DFT results

Task: estimate the PBEsol result for rhombohedral MgGeO3 (R32).
Answer: volume of the conventional unit cell (hexagonal axes) 290.8 Å³ and number of formula units Z 6

Q: What does r²SCAN+rVV10 give for rhombohedral Ti2PSe2 (R-3m)?
A: The volume of the unit cell (hexagonal axes, Z = 3) is 287.2 Å³.